| Formula | Space group | Theory | Result |
|---|---|---|---|
| Ca4MgAg | P4/mmm | DFT (r2SCAN) | volume of the unit cell 197.8 Å³; number of formula units Z 1 |
| ordered HgS0.5Se0.5 | P3m1 | vdW-DF2 | volume of the unit cell (4 atoms) 128.3 Å³ |
| Ag | - | vdW-DF3-opt2 | cell volume V (4 atoms) 68.68 Å³ |
| ZrNiGeSi | Pmn21 | DFT (r2SCAN) | unit cell volume (8 atoms) 120.2 Å³ |
| KHCl2 | R-3m | r²SCAN+rVV10 | cell volume (hexagonal axes, 12 atoms) 356.9 Å³ |
| LaInAl | P-6m2 | DFT (r2SCAN) | volume of the unit cell 82.65 Å³; number of atoms in the cell 3; volume per atom 27.55 Å³ |
| HfMoP | I4/mmm | DFT (r2SCAN) | unit cell volume (Z = 4) 192.8 Å³ |
| orthorhombic Cr7C3 | - | OFR2 | unit cell volume 368.0 Å³; number of atoms in the cell 40; volume per atom 9.200 Å³ |
| 4H-PbI2 | P63mc | rev-vdW-DF2 | cell volume (Z = 2) 255.2 Å³ |
| K3Zn2PtO6 | C2/m | DFT (r2SCAN) | cell volume V 307.9 Å³; number of atoms in the cell 24 |
| Ca6Pd2SbAu3 | Immm | OFR2 | volume of the conventional unit cell 554.6 Å³; number of formula units Z 2 |
| CrSe | Cmcm | PET-OMat-S (machine-learned potential) | unit cell volume (Z = 4) 156.7 Å³ |